First-principles data

| compound | symmetry | theory | V/N [Å³/atom] |
|---|---|---|---|
| hexagonal Cd(SH)Br | P6_3mc, no. 186 | r2SCAN+rVV10 | 21.6 |